DFT results

compound & symmetry & method & result \\
\hline
Sc$_2$TiTe$_4$ & #65 & PBEsol & lowest zone-center optical phonon frequency (negative if imaginary) 37.46 cm-1 \\
AgH3F6 & P-1 & r2SCAN+rVV10 & Ag 4d PDOS per atom integrated over occupied states 8.9; occupied Ag 4d band center relative to the valence band maximum -3.18 eV; H 1s PDOS per atom integrated over occupied states 0.3; occupied H 1s band center relative to the valence band maximum -5.91 eV; F 2p PDOS per atom integrated over occupied states 5.6; occupied F 2p band center relative to the valence band maximum -2.52 eV \\